Simulation summary

We ran DFT (r2SCAN) on Gd₃Cu₃Sb₄ (space group I4̄3d, no. 220) and found that its quadrupole coupling size (Cu) is 0.782 MHz, its highest NQR line (Cu) is 0.395 MHz, its field gradient Vzz (Sb) is -16.7 ×10²¹ V/m², its field gradient's asymmetry (Sb) is 0.01, its quadrupole coupling size (Sb) is 219 MHz and its highest NQR line (Sb) is 65.8 MHz.

We ran DFT (r2SCAN) on BaCu₄SeS₂ (space group P4/mmm, no. 123) and found that its quadrupole coupling size (Cu) is 9.87 MHz, its highest NQR line (Cu) is 5.66 MHz, its field gradient Vzz (Se) is 11.3 ×10²¹ V/m², its field gradient's asymmetry (Se) is 0.00, its field gradient Vzz (S) is -1.44 ×10²¹ V/m² and its field gradient's asymmetry (S) is 0.00.

We ran DFT (r2SCAN) on BiTcO₄F (space group C2/m, no. 12) and found that its quadrupole coupling size (Tc) is 40.9 MHz, its highest NQR line (Tc) is 6.65 MHz, its field gradient Vzz (F) is 7.46 ×10²¹ V/m² and its field gradient's asymmetry (F) is 0.29.

When double perovskite Sr₂MgMoO₆ (space group I4/m, no. 87) is calculated with DFT (r2SCAN), the quadrupole coupling size (Mg) is 0.454 MHz, the highest NQR line (Mg) is 0.136 MHz, the field gradient Vzz (Mo) is 1.00 ×10²¹ V/m², the field gradient's asymmetry (Mo) is 0.00, the quadrupole coupling size (Mo) is 0.534 MHz and the highest NQR line (Mo) is 0.160 MHz.

We ran DFT (r2SCAN) on Zn₂MnPd₂O₈ (space group C2/m, no. 12) and found that its quadrupole coupling size (Mn) is 16.3 MHz and its highest NQR line (Mn) is 4.88 MHz.

When LaCrGe₃ (space group P6₃/mmc, no. 194) is calculated with DFT (r2SCAN), the quadrupole coupling size (Cr) is 4.71 MHz, the highest NQR line (Cr) is 2.35 MHz, the field gradient Vzz (Ge) is -2.69 ×10²¹ V/m², the field gradient's asymmetry (Ge) is 0.11, the quadrupole coupling size (Ge) is 12.7 MHz and the highest NQR line (Ge) is 2.12 MHz.

When Sc2MgHfRh4 (space group R-3m) is calculated with DFT (r2SCAN), the quadrupole coupling size (Mg) is 0.348 MHz, the highest NQR line (Mg) is 0.104 MHz, the field gradient Vzz (Hf) is 0.23 ×10²¹ V/m², the field gradient's asymmetry (Hf) is 0.00, the quadrupole coupling size (Hf) is 18.3 MHz and the highest NQR line (Hf) is 3.93 MHz.

When Ru2CrGa (space group P4/mmm) is calculated with DFT (r2SCAN), the quadrupole coupling size (Cr) is 7.76 MHz, the highest NQR line (Cr) is 3.96 MHz, the field gradient Vzz (Ga) is -2.20 ×10²¹ V/m², the field gradient's asymmetry (Ga) is 0.07, the quadrupole coupling size (Ga) is 9.08 MHz and the highest NQR line (Ga) is 4.54 MHz.

When RbHBrF (space group Cm, no. 8) is calculated with r2SCAN+rVV10, the quadrupole coupling size (H) is 0.194 MHz, the highest NQR line (H) is 0.147 MHz, the field gradient Vzz (Br) is 10.5 ×10²¹ V/m², the field gradient's asymmetry (Br) is 0.21, the quadrupole coupling size (Br) is 78.6 MHz and the highest NQR line (Br) is 39.6 MHz.

We ran DFT (r2SCAN) on HfPd₁₄Al (space group P4/mmm, no. 123) and found that its quadrupole coupling size (Al) is 1.67 MHz and its highest NQR line (Al) is 0.500 MHz.

When NaAlNpO5 (space group C2/c) is calculated with r2SCAN+U, the quadrupole coupling size (Al) is 2.50 MHz and the highest NQR line (Al) is 0.663 MHz.

When La2PdGe (space group Amm2) is calculated with DFT (r2SCAN), the quadrupole coupling size (Ge) is 23.8 MHz and the highest NQR line (Ge) is 3.80 MHz.